Computed values

tetragonal Ba₂Mn₃Sb₂O₂ (space group I4/mmm, #139) by DFT (r2SCAN) => principal component of the electric field gradient at the barium site -0.16 ×10²¹ V/m², quadrupole asymmetry parameter for barium 0.25, Ba quadrupolar coupling magnitude 0.926 MHz, highest Ba NQR frequency 0.468 MHz, principal component of the electric field gradient at the antimony site 2.10 ×10²¹ V/m², quadrupole asymmetry parameter for antimony 0.21
Eu2ZnAl7 (space group P4mm) by DFT (r2SCAN) => Zn–Al nearest-neighbor distance 2.47 Å, minimum Al–Al interatomic distance 2.55 Å, Eu–Al nearest-neighbor distance 3.24 Å